| Compound | Symmetry | Functional | Reflectance (450 nm) [%] | Reflectance (550 nm) [%] | Reflectance (633 nm) [%] | Reflectance (650 nm) [%] |
|---|---|---|---|---|---|---|
| In3Sn3Se8 | R-3m | r²SCAN+rVV10 | 34 | 32 | 30 | 30 |
| CaFeRuB2 | I-4m2 | r2SCAN | 33 | 37 | 40 | 41 |
| ScNiPdZn | F-43m | r2SCAN | 43 | 49 | 54 | 55 |
| Y4MgSe5 | I4/m | r2SCAN | 9 | 48 | 61 | 63 |
| YMg3Ag2 | C2/m | r2SCAN | 69 | 69 | 69 | 69 |
| SrAu4Si2 | Cmmm | r2SCAN | 53 | 49 | 49 | 48 |
| SrLa2Se3 | P-3m1 | r²SCAN+rVV10 | 13 | 17 | 15 | 17 |
| KCu4As2 | R-3m | r2SCAN | 43 | 39 | 38 | 38 |
| Sc2ZrRu3 | P4/mmm | r2SCAN | 43 | 47 | 47 | 46 |
| LaHfIr2Al | I-4m2 | r2SCAN | 49 | 48 | 45 | 46 |
| L12 Pt3Al | - | r2SCAN | 68 | 62 | 60 | 59 |
| BaSrCuGa | R3m | r²SCAN+rVV10 | 56 | 65 | 64 | 65 |